DFT results

Task: estimate the r²SCAN+rVV10 result for TlGa3I4 (Cmmm, #65).
Answer: unit cell volume 580.8 Å³ and number of atoms in the cell 16

Task: estimate the LDA result for NbP (P-6m2).
Answer: unit cell volume 30.62 Å³, number of formula units Z 1 and volume per atom 15.31 Å³

Task: estimate the r²SCAN result for InAlO3 (R32, #155).
Answer: unit-cell volume (hexagonal axes, Z = 6) 316.2 Å³

Q: What does r²SCAN give for W2CuSn (P2_1/m, #11)?
A: The unit cell volume (Z = 20) is 1414 Å³.

Task: estimate the GGA-PBEsol result for AuNiSn (P-62m, #189).
Answer: volume of the unit cell (Z = 3) 148.3 Å³

Task: estimate the r²SCAN result for ZrPtAl (P-62m, #189) (remark: doubtful: it relaxed to a cell whose proportions differ from the given one's by over 8%).
Answer: cell volume V (Z = 3) 159.6 Å³

Task: estimate the rev-vdW-DF2 result for Sc3AlC (P63/mmc).
Answer: cell volume V (Z = 2) 182.9 Å³ and volume per atom 18.29 Å³

Q: What does revTPSS give for MnB2 (P6/mmm)?
A: The conventional cell volume (3 atoms) is 22.47 Å³.

Task: estimate the SevenNet-l3i5 (machine-learned potential) result for La2TiCoS6 (Fm-3m, #225).
Answer: cell volume 790.8 Å³ and number of formula units Z 4

Task: estimate the r²SCAN result for MnPt5 (P-62m, #189).
Answer: conventional cell volume (Z = 1) 91.26 Å³

Task: estimate the optB86b-vdW result for hexagonal Na3Bi (P63/mmc).
Answer: unit cell volume 245.2 Å³ and number of formula units Z 2

Task: estimate the r²SCAN+U result for Ca3Fe12Ti16VO48 (R3).
Answer: unit cell volume (hexagonal axes) 2510 Å³ and number of formula units Z 3

Q: What does rVV10 give for SnPb3Se4 (C2/m, #12)?
A: The cell volume V is 1023 Å³ and the number of atoms in the cell is 32.

Q: What does PET-OMat-S (machine-learned potential) give for Ca2Co3NiSi4 (C222)?
A: The conventional cell volume is 301.3 Å³ and the number of formula units Z is 2.

Task: estimate the BEEF-vdW result for Zr2MoPd (P4/mmm, #123).
Answer: unit cell volume 75.64 Å³, number of atoms in the cell 4 and volume per atom 18.91 Å³

Q: What does HSEsol give for L12 FePd3?
A: The unit cell volume is 56.17 Å³ and the number of atoms in the cell is 4.

Q: What does r²SCAN+SOC give for SrMgAg2Ga2 (P-3m1)?
A: The volume of the unit cell (Z = 1) is 131.6 Å³.

Q: What does RPBE give for Gd3Ga5O12 (Ia-3d)?
A: The unit cell volume (160 atoms) is 2014 Å³.

Task: estimate the HSE result for strontium thioaluminate (SrAl2S4) (I422, #97).
Answer: unit cell volume 331.0 Å³ and number of formula units Z 2

Q: What does OFR2 give for L12 Pt3Ge (Pm-3m, #221)?
A: The conventional cell volume (Z = 1) is 60.25 Å³.

Q: What does GGA-PBEsol give for MnCu5 (Cmmm, #65)?
A: The unit cell volume is 140.3 Å³ and the number of atoms in the cell is 12.

Q: What does r²SCAN give for TaSbO5 (I4mm, #107)?
A: The cell volume (14 atoms) is 258.0 Å³.

Task: estimate the RPBE result for hausmannite (trimanganese tetraoxide).
Answer: volume of the unit cell (Z = 4) 331.0 Å³

Task: estimate the r²SCAN+U result for La11V4O26 (P1, #1).
Answer: cell volume 657.2 Å³ and number of atoms in the cell 41